Calculated properties

CeCd3 in Fm-3m
functional: DFT (r2SCAN)
largest spin moment within a sphere: 1.05 μB

Ta4Mo3Fe in Pmmm
functional: DFT (r2SCAN)
largest spin moment within a sphere: 1.63 μB